Simulation summary

compound; space group; functional; first-shell Si bond distance (max.) [angstrom]
SnSiGeO6; P1; r²SCAN; 1.638